First-principles data

Ge1 La3 Rh1 (Pnma, #62) was studied in r2SCAN, where its Ge 4s orbital occupancy per atom equals 1.4, its occupied Ge 4s band centre relative to EF equals -7.72 eV, its Ge 4p orbital occupancy per atom equals 3.0 and its occupied Ge 4p band centre relative to EF equals -1.49 eV.
YAu2Ga (P63/mmc) was studied in r2SCAN, where its shear modulus G equals 38.4 GPa, its Young's modulus (Y) equals 103 GPa, its Poisson's ratio σ equals 0.34, its density equals 11.4 g cm⁻³, its bulk modulus (K) equals 109 GPa and its Ranganathan–Ostoja-Starzewski anisotropy index equals 0.14.
Within r²SCAN and HSE06, BaCu2(TeO3)2Cl2 (P21) is found to have a highest infrared-active longitudinal optical mode frequency of 750 cm⁻¹.
Within r2SCAN, Cu1 Pt3 Sr2 (R-3m, #166) is found to have an average atomic basin volume of strontium from Bader analysis of 16.8 Å3, an average atomic basin volume of platinum from Bader analysis of 22.9 Å3 and an average atomic basin volume of copper from Bader analysis of 14.5 Å3.
Au1 O3 Sr2 (Immm, #71) was studied in r2SCAN, where its cell volume per atom equals 16.0 Å3/atom.
Ho1 N3 O9 (P2_1/c, #14) was studied in r²SCAN+rVV10, where its interlayer spacing in the crystal equals 10.83 angstrom and its shortest interatomic distance between layers equals 2.89 angstrom.
Within HSE06 + spin-orbit coupling, hole transport in Cl1 Rh1 Te1 (C2/m, #12) is found to have a peak thermoelectric power factor per relaxation time at 300 K of 15 ×10¹⁰ W/(m K² s), a peak thermoelectric power factor per relaxation time at 600 K of 35 ×10¹⁰ W/(m K² s) and a peak thermoelectric power factor per relaxation time at 900 K of 47 ×10¹⁰ W/(m K² s).
Within r2SCAN, BaBOF3 (P21/c) (at 600 K) is found to have a lattice thermal conductivity along the a axis of 0.86 W/mK, a b-direction phonon thermal conductivity kph of 0.75 W/mK and a lattice thermal conductivity along [001] of 2.3 W/mK.
C8H16Cl2CuHg2N8 (P-1, #2) was studied in r²SCAN+rVV10, where its magnetic moment equals 0.03 μB per atom.
Cs2PbF6 (P-3m1) was studied in r2SCAN, where its cell volume per atom equals 19.9 Å3/atom.
Within r2SCAN, Ga2 Pd1 Yb1 (Cmcm, #63) is found to have a B0 of 90 GPa.
Within r2SCAN, Li2 O7 Si3 (Pbcm, #57) (calculated at 300 K) is found to have a 50% thermal conductivity accumulation frequency of 101 cm⁻¹ and a 90% thermal conductivity accumulation frequency of 332 cm⁻¹.
Ca1 Co2 Ge4 La1(001) surface (Amm2, #38) (Ge-terminated, with La beneath and, on the other side, Ge-terminated, with Ca beneath) was studied in r2SCAN, where its averaged surface energy E_surf equals 1.26 J m⁻² and its mean direction-averaged surface stress (tensile positive) equals -0.8 N/m.
Within r²SCAN+rVV10, Ag2 Cs1 Sr1 Te4 (I4mm, #107) is found to have a cell volume per atom of 31.8 Å3/atom.
hexagonal antiperovskite Ba3SbN (P63/mmc) (at 300 K) was studied in r²SCAN+rVV10, where its median speed of the phonons responsible for heat conduction along the easiest heat-flow direction equals 2.3 km/s and its median lifetime of heat-carrying phonons along the direction of highest thermal conductivity equals 3.5 ps.
Within HSE06, In2S2Se (I41md) is found to have a cell volume per atom of 31.6 Å3/atom.
Within revPBE+D3, aragonite-type SrCO3 is found to have an elastic stiffness c33 of 97.7 GPa, an elastic stiffness c44 of 34.4 GPa and an elastic stiffness c66 of 24.4 GPa.
Within r2SCAN, F2 La3 Nb1 O4 Se2 (Pnma, #62) is found to have a Nb-site Vzz of -13.7 ×10²¹ V/m², a niobium electric field gradient (EFG) asymmetry parameter of 0.23, a Nb quadrupolar coupling magnitude of 106 MHz and a highest Nb NQR frequency of 17.6 MHz.
HfTiMn2 (P4/mmm) was studied in r2SCAN, where its imaginary part of the interband dielectric function at 0.5 eV equals 36, its imaginary part of the interband dielectric function at 0.75 eV equals 21, its imaginary part of the interband dielectric function at 1 eV equals 16, its imaginary part of the interband dielectric function at 1.25 eV equals 9.6, its imaginary part of the interband dielectric function at 1.5 eV equals 7.2 and its imaginary part of the interband dielectric function at 2 eV equals 8.4.
Cl4 Hg1 Pb1 Tl2 (C2/m, #12) was studied in r²SCAN+rVV10 shifted to the HSE06 gap, where its calculated absorption onset energy minus bandgap equals 0.86 eV, its E_onset (direct absorption, α = 10/μm) equals 3.48 eV, its α_dir(589 nm) equals 0.00 per μm and its ideal solar cell efficiency η (thickness L = 0.5 μm, direct absorption) equals 2.4 %.
Within PBEsol, V substituting for Al in RuAl2 (I4/mmm) (1 in 18) (remark: doubtful: the moment doesn't fit the electron count, so bands are partly filled on this k-mesh) is found to have a calculated HOMO-LUMO gap of 0.000 eV.
Al1 Fe7(01-12) surface (R-3m, #166) was studied in r2SCAN, where its surface energy σ equals 2.36 J m⁻².
Within r²SCAN+rVV10, monolayer HfS2/Rh(110) (remark: the sheet didn't stay whole) is found to have an unrelaxed W_sep of 2.216 J m⁻², an interlayer distance of 1.664 angstrom and a contact work function of 4.551 eV.
Within HSE06, a chromium atom occupying a silicon site (Cr_Si) in a-O55.56Na22.22Si22.22 (mean across sites) (remark: this method missed its lab check; a learned potential made the glass; HSE06 spreads holes too much in silica) is found to have a vertical defect level above Ev, charge state +1 to 0 of 2.76 eV, a vertical defect level below Ec, charge state +1 to 0 of 2.45 eV, a vertical defect level above Ev, charge state -1 to 0 of 1.40 eV, a vertical defect level below Ec, charge state -1 to 0 of 3.81 eV, a vertical defect level above Ev, charge state -2 to -1 of 3.12 eV and a vertical defect level below Ec, charge state -2 to -1 of 2.11 eV.
Hole transport in Al3 Cs2 F12 Li1 (R-3m, #166) was studied in r²SCAN + spin-orbit coupling (remark: The holes are so heavy that they may hop rather than move in bands, which the calculation assumes), where its Seebeck coefficient S at T = 300 K and doping concentration 1e+18 cm⁻³ equals 833 uV/K, its Seebeck coefficient S at T = 300 K and doping concentration 1e+19 cm⁻³ equals 635 uV/K, its Seebeck coefficient S at T = 300 K and doping concentration 1e+20 cm⁻³ equals 436 uV/K and its Seebeck coefficient S at T = 300 K and doping concentration 1e+21 cm⁻³ equals 238 uV/K.
Within r²SCAN and HSE06, BaCu(CO3)F2 (P63/m) is found to have an electronic dielectric constant of 2.85, a lattice contribution to the permittivity ε_latt of 7.30, an index of refraction (n) of 1.69, a double refraction of 0.105, a sub-bandgap reflectance of 0.066 and an electronic contribution to the polarizability of 9.03 Å³ per formula unit.
Fe5Ti3O12 (P1) was studied in r²SCAN+U, where its B0 equals 189 GPa.
Within r²SCAN+rVV10, hexagonal BeO(11-20) deposited on scheelite-type CaZnF4(101) is found to have an ideal work of separation of 1.06 J m⁻², a d_min (film–substrate) of 1.63 angstrom and an interface dipole of 0.880 eV.
Within r²SCAN with hybrid band edges, the Lu0.7Y0.3O1.5/GaN interface (remark: a learned potential made the glass; this method failed a lab check: barrier for electrons) is found to have a conduction-edge offset (Lu0.7Y0.3O1.5 relative to GaN) of 1.304 eV.
Within revPBE, fcc Pd is found to have an elastic stiffness c33 of 180 GPa, an elastic stiffness c44 of 68.1 GPa and an elastic stiffness c66 of 68.1 GPa. In the lab, Pd (Fm-3m) shows a C44 of 71.7 GPa (fcc, 298 K).
Fr2Hg3Po2 (C2/m) was studied in r²SCAN+rVV10, where its Hg 5d orbital occupancy per atom equals 10, its occupied Hg 5d band centre relative to EF equals -7.00 eV, its Po 6p orbital occupancy per atom equals 5.0 and its occupied Po 6p band centre relative to EF equals -1.60 eV.
Pt2 Rh1 Y3 (Cmmm, #65) was studied in r2SCAN, where its partial DOS of Y 4d states at EF per eV and Y atom equals 0.43, its partial DOS of Rh 4d states at EF per eV and Rh atom equals 0.39 and its partial DOS of Pt 5d states at EF per eV and Pt atom equals 0.21.